Laboratory data

Rb (rough value) | experimental | Sommerfeld coefficient 2.43 mJ/(mol K²)